Computed values

r²SCAN run on tetragonal STO (I4/mcm, #140), Ar hopping between interstitial positions, charge state 0 finished: migration energy barrier Em parallel to the (1 -1 0) plane = 0.87 eV, three-dimensional diffusion barrier (upper limit) = 1.36 eV